* Al2MgTe4 (space group I-4, tetragonal): r²SCAN unit cell volume 460.9 Å³, number of formula units Z 2